Simulation summary

With r²SCAN, we obtain for rhombohedral Mg$_2$Rh$_3$Sn$_2$ (space group #166) a colour CIELAB (L*) of 78, a colour CIELAB (a*) of -1, a colour CIELAB (b*) of 13 and a colour CIELAB (C*) of 13.